r²SCAN run on Sr2Cu2O5 (Pbam), (1 1 0) facet, O termination above Cu finished: shift of the outer O atoms toward the vacuum, relative to the slab midplane = 0.09 angstrom
r²SCAN run on CuMnFeS4 (P4122), (1 1 0) facet, Cu termination above Mn2Fe2S8 finished: shift of the outer Cu atoms toward the vacuum, relative to the slab midplane = -1.97 angstrom
r²SCAN run on V5Mo2 (C2/m), (0 1 0) facet, V5Mo2 termination above V5Mo2 finished: shift of the outer V atoms toward the vacuum, relative to the slab midplane = -0.10 angstrom, shift of the outer Mo atoms toward the vacuum, relative to the slab midplane = -0.03 angstrom
r²SCAN run on Y10RhAl3 (P63/mmc), (10-10) facet, half a layer of Y termination above Y finished: shift of the outer Y atoms toward the vacuum, relative to the slab midplane = 0.07 angstrom
r²SCAN run on In2Ti2O7 (C2/m), (0 1 0) facet, In termination above 2 O finished: shift of the outer In atoms toward the vacuum, relative to the slab midplane = -0.22 angstrom
r²SCAN run on juangodoyite Na2Cu(CO3)2, (0 0 1) facet, NaO termination above CO finished: shift of the outer O atoms toward the vacuum, relative to the slab midplane = -0.17 angstrom, shift of the outer Na atoms toward the vacuum, relative to the slab midplane = -0.53 angstrom
r²SCAN run on CuAu3 (Pm-3m), (1 1 1) facet, CuAu3 termination above CuAu3 finished: shift of the outer Cu atoms toward the vacuum, relative to the slab midplane = -0.14 angstrom, shift of the outer Au atoms toward the vacuum, relative to the slab midplane = 0.04 angstrom
r²SCAN run on BaOs2P2 (I4/mmm), (1 0 3) facet, Os termination above P finished: shift of the outer Os atoms toward the vacuum, relative to the slab midplane = -0.18 angstrom
r²SCAN run on Zr2SbP (P63/mmc), (10-10) facet, Sb (out of Zr2Sb) termination above 2 Zr (out of Zr2Sb) and 2 P finished: shift of the outer Sb atoms toward the vacuum, relative to the slab midplane = 0.10 angstrom
r²SCAN run on EuSi6 (Cmcm), (1 0 0) facet, EuSi6 termination above EuSi6 finished: shift of the outer Eu atoms toward the vacuum, relative to the slab midplane = -0.03 angstrom
r2SCAN+U run on MgV4O10 (P-1), (001) surface, ending in half a plane of Mg over O finished: shift of the outer Mg atoms toward the vacuum, relative to the slab midplane = -0.59 angstrom
r²SCAN run on LaNiCuSi2 (P4/nmm), (100) surface, ending in LaNiCuSi2 over LaNiCuSi2 finished: shift of the outer La atoms toward the vacuum, relative to the slab midplane = 0.03 angstrom, shift of the outer Ni atoms toward the vacuum, relative to the slab midplane = -0.05 angstrom, shift of the outer Cu atoms toward the vacuum, relative to the slab midplane = -0.24 angstrom, shift of the outer Si atoms toward the vacuum, relative to the slab midplane = -0.01 angstrom
r²SCAN run on LaCuMnSe3 (P21/m), (1 0 0) facet, Se termination above Mn, Se and La finished: shift of the outer Se atoms toward the vacuum, relative to the slab midplane = -0.04 angstrom
r²SCAN run on anglesite (PbSO4) (Pnma), (001) surface, ending in O over O and Pb finished: shift of the outer O atoms toward the vacuum, relative to the slab midplane = -0.10 angstrom
r²SCAN run on CaNbF6 (C2/m), (100) surface, ending in F over CaNbF4 finished: shift of the outer F atoms toward the vacuum, relative to the slab midplane = -0.02 angstrom
r2SCAN+U run on Ca2MnHfO6 (P21/c), (0 1 0) facet, O termination above O and Ca finished: shift of the outer O atoms toward the vacuum, relative to the slab midplane = -0.25 angstrom
r2SCAN+U run on CaNi3O4 (Pm-3n), (110) surface, ending in half a plane of CaO2 over Ni finished: shift of the outer Ca atoms toward the vacuum, relative to the slab midplane = -0.11 angstrom
r²SCAN run on BaZn2Al2 (I4/mmm), (1 0 1) facet, Zn termination above Al finished: shift of the outer Zn atoms toward the vacuum, relative to the slab midplane = -0.05 angstrom
r²SCAN run on CeOs2B2 (Fddd), (010) surface, ending in B over CeOs2 finished: shift of the outer B atoms toward the vacuum, relative to the slab midplane = -0.22 angstrom
r²SCAN run on InAlP2 (I-42d), (1 1 0) facet, P termination above InAl finished: shift of the outer P atoms toward the vacuum, relative to the slab midplane = 0.18 angstrom
r²SCAN run on Heusler Fe2MnSi, (1 1 0) facet, Fe2MnSi termination above Fe2MnSi finished: shift of the outer Mn atoms toward the vacuum, relative to the slab midplane = 0.07 angstrom, shift of the outer Fe atoms toward the vacuum, relative to the slab midplane = 0.13 angstrom, shift of the outer Si atoms toward the vacuum, relative to the slab midplane = -0.05 angstrom
r²SCAN run on HoRh2Si2 (I4/mmm), (1 0 1) facet, half a layer of Ho termination above Rh finished: shift of the outer Ho atoms toward the vacuum, relative to the slab midplane = -0.28 angstrom
r²SCAN run on Sr3Ga3Ge2NbO14 (P321), (10-10) facet, O termination above Sr finished: shift of the outer O atoms toward the vacuum, relative to the slab midplane = -0.12 angstrom
r²SCAN run on Bi6WO12 (R-3), (11-20) facet, Bi termination above O and BiO finished: shift of the outer Bi atoms toward the vacuum, relative to the slab midplane = -0.14 angstrom